PBEsol run on tetragonal FeCo2Pt3Ni2 in P4mm, (110)-oriented surface, 9.4 Å film finished: workfunction = 5.19 eV
r2SCAN run on orthorhombic Mn5Co3 in Cmmm, (001)-oriented surface, outermost layer Mn3Co, subsurface Mn2Co2 finished: workfunction = 4.66 eV